1. cubic rubidium telluride: r²SCAN+rVV10 volume of the conventional unit cell 608.9 Å³, number of formula units Z 4, volume per atom 50.74 Å³
2. fluorite-type strontium chloride (Fm$\bar{3}$m, cubic): LDA cell volume 314.2 Å³, number of formula units Z 4, volume per atom 26.18 Å³
3. fluorite urania: HSE06 unit cell volume (Z = 4) 162.6 Å³, volume per atom 13.55 Å³
4. Mg$_5$S$_2$Se$_2$Te (I$\bar{4}$m2, tetragonal): PBE unit-cell volume 531.7 Å³, number of formula units Z 2, volume per atom 26.59 Å³